DFT results

| Compound | Space group | System | Method | Remark | Result |
|---|---|---|---|---|---|
| monoclinic hafnium oxide | P2_1/c | nearest-neighbor In_Hf–In_Hf pair | HSE06 hybrid DFT | the host may rearrange around In_Hf(+1) | binding energy (positive if they attract) (Fermi level at the host's own trapped hole's level) 0.79 eV |
| Rb2LuScS4 | P-3m1 | at T = 600 K | r2SCAN+rVV10 | - | lattice thermal conductivity (a) 2.5 W/(m K); lattice thermal conductivity (b) 2.5 W/(m K); lattice thermal conductivity (c) 1.1 W/(m K) |
| chalcopyrite CdSiAs2 | I-42d | (110) surface, ending in As over CdSi | r2SCAN meta-GGA | - | empty surface states below conduction bottom 0.24 eV; tensile surface stress averaged over directions 0.9 N/m |
| Ga(IO3)3 | P63 | Mg on Ga's site | r2SCAN with HSE06 band edges | - | transition level above valence band (0/-1) 1.32 eV; transition level below conduction band (0/-1) 3.58 eV |
| TlCuVCl5 | C2/c | - | r2SCAN + SOC | - | orbital moments (spins along b, Cu) 0.018 μB; orbital moments (spins along b, V) -0.033 μB |
| BeZn3SSe3 | Cm | - | r2SCAN meta-GGA | - | hole mass (harmonic mean over directions) 0.353 m_e |
| CoMoN2 | P6_3/mmc | double counting: following, bands: r2scan, kelvin: 600 | r2SCAN+DMFT at 600 K, paramagnetic, with an assumed rate for phonons | - | resistivity at 600 K by DMFT 172 μΩ cm |
| CaAu2In2 | P2_1/m | - | r2SCAN meta-GGA | - | bulk modulus 63 GPa |